Crystal & Symmetry & Method & Result \\
\hline
Sr$_2$Pd$_3$AuSnGe$_3$ & Cm & PET-OMAD-S (machine-learned potential) & volume of the conventional unit cell 821.1 Å³; number of atoms in the cell 40 \\
CaMg$_5$W$_2$O$_{12}$ & P-1 & MACE-MPA-0 (machine-learned potential) & volume of the conventional unit cell (20 atoms) 227.8 Å³ \\
Cu$_3$MgS$_8$ & C2/m & r2SCAN & volume of the conventional unit cell (24 atoms) 410.6 Å³ \\
Ba$_2$LuPO$_6$ & Fm-3m & MACE-MPA-0 (machine-learned potential) & volume of the conventional unit cell (40 atoms) 511.4 Å³ \\
cubic perovskite rubidium trifluorozincate & Pm-3m & r2SCAN & volume of the conventional unit cell 69.30 Å³; number of formula units Z 1; volume per atom 13.86 Å³ \\
Dy$_2$Ho$_2$Ir$_3$ & I2$_1$3 & r2SCAN & volume of the conventional unit cell 612.4 Å³; number of formula units Z 4 \\
NiZnS$_4$ & P2$_1$/c & r2SCAN & volume of the conventional unit cell 192.7 Å³; number of formula units Z 2 \\
RbGaS$_3$ & P2$_1$/c & r2SCAN & volume of the conventional unit cell 566.0 Å³; number of atoms in the cell 20 \\
Ac$_3$S$_4$ & Cmmm & r2SCAN & volume of the conventional unit cell 458.5 Å³; number of formula units Z 2 \\
Hg (elemental mercury) & P6/mmm & PBEsol & volume of the conventional unit cell 73.48 Å³; number of atoms in the cell 3 \\
BaSrZn$_2$SiGa & P3m1 & vdW-DF2 & volume of the conventional unit cell 172.6 Å³; number of atoms in the cell 6 \\
Zr$_5$ZnSn$_3$ & P6$_3$/mcm & r2SCAN & volume of the conventional unit cell (Z = 2) 384.1 Å³ \\
Sn$_3$Se$_4$Te$_2$ & P3m1 & optB88-vdW & volume of the conventional unit cell 259.0 Å³; number of atoms in the cell 9 \\
Rb2K2PCl & R-3m & PBE & volume of the conventional unit cell (hexagonal axes) 770.6 Å³; number of formula units Z 3; volume per atom 42.81 Å³ \\
Cd$_2$SeTe & R3m & PBE & volume of the conventional unit cell (hexagonal axes) 395.1 Å³; number of formula units Z 3 \\
ordered Hf$_{0.5}$Zr$_{0.5}$O$_2$ & P2$_1$/c & MACE-MPA-0+D3(BJ) (machine-learned potential) & volume of the conventional unit cell (12 atoms) 154.3 Å³; volume per atom 12.86 Å³ \\
Ca2Ag & P-62m & PET-OMat-S (machine-learned potential) & volume of the conventional unit cell 279.3 Å³; number of atoms in the cell 9 \\
Al3Ga2PAs4 & R3m & PET-OMat-S (machine-learned potential) & volume of the conventional unit cell (hexagonal axes) 691.9 Å³; number of formula units Z 3; volume per atom 23.06 Å³ \\
L12 trinickel aluminide & - & r2SCAN & volume of the conventional unit cell (Z = 1) 43.76 Å³ \\
calcium magnesium disilicate diopside & - & r2SCAN & volume of the conventional unit cell (Z = 4) 439.6 Å³ \\
magnesium metasilicate post-perovskite & - & PBEsol & volume of the conventional unit cell 163.5 Å³; number of atoms in the cell 20 \\
LaCu$_2$BiO$_2$Se$_2$ & P4mm & rMS-RPBEl & volume of the conventional unit cell 142.7 Å³; number of atoms in the cell 8; volume per atom 17.84 Å³ \\
La-123 (LaBCO) & - & r2SCAN & volume of the conventional unit cell 179.1 Å³; number of formula units Z 1 \\
Ti$_5$Os$_4$Be & P4/mmm & r2SCAN & volume of the conventional unit cell 142.5 Å³; number of formula units Z 1; volume per atom 14.25 Å³ \\